According to TM, TaCrSiC3 (space group P3m1) has an electronic DOS in a window of about ±0.2 eV centered on the Fermi energy of 0.321 states/eV per atom, a spin polarisation of the electronic states near the Fermi level of 46.43 % and a highest spin moment of any atom of 1.614 μ_B.
At the r2SCAN+rVV10 level, the Fd$\bar{3}$m YNi$_{2}$(111)/R$\bar{3}$ Zn$_{2}$SiO$_{4}$(21$\bar{3}$1) interface shows a shortest film–substrate distance of 2.19 Å and an interfacial dipole shift of -1.49 eV.